First-principles data

crystal; space group; method; result
BaMnS2O8; #148; MACE-MPA-0 (machine-learned potential); unit cell volume (hexagonal axes, 36 atoms) 497.5 Å³
Na3YBi2Te6; #12; r2SCAN+rVV10; "unit cell volume 767.0 Å³; number of atoms in the cell 24"
Y2Te4O11; C2/c; PBE0; "unit cell volume 996.2 Å³; number of atoms in the cell 68"
Mg2SnSiN4; #39; DFT-PBEsol; "unit cell volume 392.2 Å³; number of formula units Z 4"